DFT results

compound & space group & functional & result & measured \\
\hline
NaPb$_2$NpO$_6$ & P2$_1$/c & r2SCAN meta-GGA & convex hull distance ΔE$_{hull}$ 63 meV/atom; cohesion energy 4.85 eV/atom; theoretical density 8.17 g cm⁻³; formation energy per atom including spin-orbit coupling -2.010 eV/atom & - \\
Sr2IrNbO6 & C2/m & r2SCAN meta-GGA & convex hull distance ΔE$_{hull}$ 4 meV/atom; cohesion energy 6.04 eV/atom; theoretical density 7.32 g cm⁻³; formation energy per atom including spin-orbit coupling -2.625 eV/atom & - \\
RhV$_3$O$_9$ & C2/c & r2SCAN meta-GGA & convex hull distance ΔE$_{hull}$ 5 meV/atom; cohesion energy 5.65 eV/atom; theoretical density 3.39 g cm⁻³ & - \\
ZnMnS$_2$ & P3m1 & r2SCAN meta-GGA & convex hull distance ΔE$_{hull}$ 17 meV/atom; cohesion energy 3.69 eV/atom; theoretical density 3.73 g cm⁻³ & - \\
BaSnV$_2$O$_8$ & P-3 & r2SCAN meta-GGA & convex hull distance ΔE$_{hull}$ 9 meV/atom; cohesion energy 5.71 eV/atom; theoretical density 4.33 g cm⁻³; formation energy per atom including spin-orbit coupling -2.596 eV/atom & - \\
RbPbAsCl$_6$ & P312 & r2SCAN+rVV10 & convex hull distance ΔE$_{hull}$ 103 meV/atom; cohesion energy 2.98 eV/atom; theoretical density 3.29 g cm⁻³; formation energy per atom including spin-orbit coupling -1.290 eV/atom & - \\
Na$_2$SrBr$_4$ & Imma & r2SCAN+rVV10 & convex hull distance ΔE$_{hull}$ 57 meV/atom; cohesion energy 3.46 eV/atom; theoretical density 3.23 g cm⁻³ & - \\
RbNaZnTe$_2$ & C2/c & r2SCAN+rVV10 & convex hull distance ΔE$_{hull}$ 35 meV/atom; cohesion energy 2.65 eV/atom; theoretical density 4.11 g cm⁻³; formation energy per atom including spin-orbit coupling -0.918 eV/atom & - \\
Cu$_3$Cr$_2$O$_8$ & P-1 & r2SCAN+U & convex hull distance ΔE$_{hull}$ 57 meV/atom; theoretical density 4.58 g cm⁻³ & - \\
UCl3·6H2O & P2/c, monoclinic & r2SCAN+rVV10 & convex hull distance ΔE$_{hull}$ 3 meV/atom; cohesion energy 3.82 eV/atom; theoretical density 3.00 g cm⁻³; formation energy per atom including spin-orbit coupling -1.314 eV/atom & - \\
C$_8$H$_5$ClN$_2$O$_2$ & P2$_1$/c & r2SCAN+rVV10 & convex hull distance ΔE$_{hull}$ 342 meV/atom; cohesion energy 5.16 eV/atom; theoretical density 1.73 g cm⁻³ & - \\
KO$_2$ & C2/c & r2SCAN meta-GGA & convex hull distance ΔE$_{hull}$ 56 meV/atom; cohesion energy 3.07 eV/atom; theoretical density 2.05 g cm⁻³ & KO2 (I4/mmm): density 2.14 g/cm³ \\